We ran r2SCAN on B2Co3Hf [P6/mmm] and found that its density is 10.43 g/cm3, its E_compound − E_competing phases is 51 meV/atom, its cohesive energy is 5.97 eV/atom and its D(E_F) is 0.32 per eV per atom. When NiSe [F-43m] is calculated with r2SCAN+rVV10, the density is 6.28 g/cm3, the cohesive energy is 4.03 eV/atom and the D(E_F) is 0.954 per eV per atom. In experiments on NiSe (phase not stated), the density is 7.2 g/cm³ (300 K) and the cohesive energy is 728 kJ/mol (heats of formation). When glassy Sn0.29Al0.25In0.24Ga0.22Ox is calculated with r2SCAN+rVV10 (remark: a learned potential made the glass), the density is 5.77 g/cm3. When La3Rh4Sn4 [Immm] is calculated with r2SCAN, the density is 8.233 g/cm3, the mean NN distance is 2.812 Å, the lattice constant a is 4.322 Å, the lattice parameter b is 4.481 Å, the c is 27.14 Å and the average first-shell bond length around the Sn site is 2.640 Å. When CaO3Sn [Pnma] is calculated with r2SCAN, the density is 5.55 g/cm3, the E_compound − E_competing phases is -24 meV/atom and the cohesive energy is 5.27 eV/atom. Experimentally, it has a density of 5.572 g/cm³ (perovskite type, X-ray cell volume). When AlBa2F11V2 [P32] is calculated with r2SCAN+U, the density is 4.57 g/cm3 and the E_compound − E_competing phases is 44 meV/atom. We ran r2SCAN+rVV10 on Au3FSe [P1] and found that its density is 12.02 g/cm3, its E_compound − E_competing phases is 148 meV/atom, its cohesive energy is 3.34 eV/atom and its D(E_F) is 0.18 per eV per atom. When ZnSe [P63mc] is calculated with r2SCAN+rVV10, the density is 5.34 g/cm3, the E_compound − E_competing phases is -493 meV/atom and the cohesive energy is 3.02 eV/atom. Experiment gives ZnSe (F-43m) a density of 5.27 g/cm³ (300 K) and a cohesive energy of 2.58 eV per atom (bulk 3D crystal). We ran r2SCAN on Ga2Ti5W [I4/mmm] and found that its density is 7.281 g/cm3, its mean NN distance is 2.750 Å, its lattice constant a is 4.604 Å, its c is 12.11 Å and its mean Ga-site bond distance (CN = 14) is 2.942 Å. When Ge28MgMoSe24Te6 [P1] is calculated with r2SCAN, the density is 5.39 g/cm3, the E_compound − E_competing phases is 113 meV/atom, the cohesive energy is 3.32 eV/atom and the D(E_F) is 0.17 per eV per atom. When CaO6RuSr2 [P21/c] is calculated with r2SCAN, the density is 5.03 g/cm3. We ran a learned potential on amorphous Sb25Se75 (remark: the network and its density may be an artifact of the potential) and found that its density is 4.965 g/cm3 and its atom density is 33.343 atoms/nm³.